DFT results

| Crystal | Space group | Method | Plasma frequency [eV] | Rms Fermi velocity [×10⁵ m/s] | Resistivity times mean free path [×10⁻¹⁶ Ω m²] | Lowest plasma frequency [eV] | Highest plasma frequency [eV] | Resistivity times mean free path along best axis [×10⁻¹⁶ Ω m²] |
|---|---|---|---|---|---|---|---|---|
| Ca₃Ag₈Zn | R3m, no. 160 | r2SCAN | 4.55 | 6.04 | 15.9 | 4.12 | 5.30 | 12.4 |
| Ti3TaC2As2 | P3m1 | r2SCAN | 3.18 | 3.25 | 16.8 | 3.03 | 3.25 | 15.5 |
| Sr₂Cu₄AlSi₃ | P4̄m2, no. 115 | r2SCAN | 5.35 | 7.05 | 12.6 | 4.83 | 5.59 | 11.2 |
| Ba₂Pd₃Sn₄Bi | P4̄m2, no. 115 | r2SCAN | 3.55 | 5.20 | 22.3 | 2.34 | 4.02 | 18.2 |
| Co₂Pt | I4₁/amd, no. 141 | r2SCAN | 5.22 | 4.00 | 9.93 | 4.82 | 5.41 | 8.84 |
| Ag5SbO4 | C2/m | r2SCAN | 2.91 | 6.11 | 36.4 | 1.70 | 4.02 | 19.8 |
| Mg2InBi2 | P4/mbm | r²SCAN+rVV10 | 5.11 | 8.69 | 18.6 | 3.26 | 7.55 | 9.95 |
| Y₂Fe₃Ni | R3̄m, no. 166 | r2SCAN | 3.48 | 3.25 | 15.4 | 3.34 | 3.54 | 14.4 |
| UCo₆Ge₆ | P6/mmm, no. 191 | r2SCAN | 2.98 | 3.24 | 19.9 | 1.80 | 4.48 | 9.67 |
| BaPtAuZn₂ | I4mm, no. 107 | r2SCAN | 5.01 | 7.00 | 14.9 | 4.75 | 5.14 | 14.2 |
| La₂Ir₄Ge₃As | P4̄m2, no. 115 | r2SCAN | 3.36 | 4.70 | 21.3 | 1.50 | 3.97 | 15.2 |
| ScMoB₄ | P6/mmm, no. 191 | r2SCAN | 5.68 | 6.21 | 9.99 | 4.90 | 6.04 | 9.09 |
| Ca₅PdGa₂ | I4/mcm, no. 140 | r2SCAN | 2.33 | 3.00 | 30.0 | 2.28 | 2.43 | 28.5 |
| CoTe | P63/mmc | r2SCAN | 2.06 | 3.20 | 39.6 | 1.97 | 2.24 | 32.3 |
| Sc3CuC2 | P63/mmc | r2SCAN | 0.42 | 1.82 | 646 | 0.22 | 0.50 | 500 |
| Mg₈Ag₂Au | C2/m, no. 12 | r2SCAN | 6.25 | 9.90 | 13.1 | 5.46 | 6.77 | 11.5 |
| La₈GaAl₂ | C2/m, no. 12 | r2SCAN | 2.09 | 2.35 | 28.7 | 2.00 | 2.23 | 26.4 |
| Cs₂In₇Bi | P4̄m2, no. 115 | r2SCAN | 3.49 | 6.42 | 27.9 | 1.40 | 4.16 | 19.9 |
| ScCo₂Si₃ | C2/m, no. 12 | r2SCAN | 2.77 | 3.69 | 25.9 | 1.54 | 4.17 | 12.4 |
| VRh₂Zn | P4/mmm, no. 123 | r2SCAN | 3.70 | 3.63 | 14.6 | 3.64 | 3.83 | 14.1 |
| Sr₃LaAl₃TaO₁₂ | Amm2, no. 38 | r2SCAN | 1.29 | 1.70 | 54.1 | 1.24 | 1.36 | 49.8 |
| CaLaY | P4/nmm, no. 129 | r2SCAN | 1.92 | 2.24 | 32.1 | 1.58 | 2.07 | 27.7 |
| Ba5Au5Zn2 | C2/m | r2SCAN | 2.75 | 3.60 | 26.0 | 2.66 | 2.87 | 23.5 |
| Sc5MnIr6 | Immm | r2SCAN | 4.52 | 7.36 | 18.8 | 4.41 | 4.62 | 17.6 |
| CuAu₆Zn₂ | C2/m, no. 12 | r2SCAN | 7.52 | 12.1 | 10.9 | 6.80 | 8.11 | 9.35 |
| Zr₈Pd₃Au | P4/mmm, no. 123 | r2SCAN | 3.83 | 4.46 | 16.4 | 2.94 | 4.21 | 13.4 |
| Pd₂AgAu₅ | Pbam, no. 55 | r2SCAN | 6.29 | 9.21 | 12.1 | 6.23 | 6.31 | 11.8 |
| Mg₅Rh₂AgIn₂ | P4/mbm, no. 127 | r2SCAN | 4.14 | 6.17 | 19.8 | 2.95 | 5.84 | 10.6 |
| Ba2In4Ga3Al | P-4m2 | r2SCAN | 3.34 | 7.38 | 35.0 | 2.27 | 3.77 | 28.4 |
| Sc₄CuZn | P4/mmm, no. 123 | r2SCAN | 3.09 | 3.01 | 17.0 | 2.47 | 3.36 | 14.9 |
| SrNi₂As₂ | I4/mmm, no. 139 | r2SCAN | 4.46 | 4.64 | 12.0 | 3.15 | 4.98 | 9.81 |
| Zr3Fe2In3 | P-62m | r2SCAN | 3.03 | 4.31 | 24.3 | 2.19 | 4.23 | 13.1 |